Computed values

DFT (r2SCAN) predicts that CuCrZrSe4 (Imma) has a unit cell volume of 613.2 Å³ and a number of atoms in the cell of 28.

DFT (PBEsol) gives NbW (P4/nmm) a unit cell volume of 65.85 Å³, a number of formula units Z of 2 and a volume per atom of 16.46 Å³.

DFT (r2SCAN) gives Yb3Ga4Al5 (P4/mmm) a unit cell volume (12 atoms) of 220.8 Å³.

DFT (r2SCAN) predicts that NaCaRh4Ge4 (P4/mmm) has a unit cell volume (10 atoms) of 177.5 Å³.

DFT (PBE) predicts that delta-MoN (P63mc) has a unit cell volume of 162.1 Å³, a number of atoms in the cell of 16 and a volume per atom of 10.13 Å³.

r2SCAN+rVV10 gives HgZn3Si21P3 (C2/m) a unit cell volume (Z = 4) of 2358 Å³.

PET-MAD-S 1.6 (machine-learned potential) predicts that SrMg2Sn2 (I4/mmm) has a unit cell volume of 289.0 Å³, a number of atoms in the cell of 10 and a volume per atom of 28.90 Å³.

DFT (PBE) predicts that aluminium nitride (AlN) (P-6m2) has a unit cell volume (Z = 1) of 18.00 Å³.

DFT (LDA) predicts that In2GaAlO6 (P-6m2) has a unit cell volume of 110.5 Å³, a number of formula units Z of 1 and a volume per atom of 11.05 Å³.

DFT (r2SCAN) predicts that beta-dimolybdenum nitride has a unit cell volume of 143.5 Å³, a number of atoms in the cell of 12 and a volume per atom of 11.96 Å³.

DFT (r2SCAN) gives Hg3STe2 (Cm) a unit cell volume of 386.3 Å³ and a number of atoms in the cell of 12.

DFT (r2SCAN) gives BiAlF6 (Fm-3m) a unit cell volume of 538.2 Å³ and a number of atoms in the cell of 32.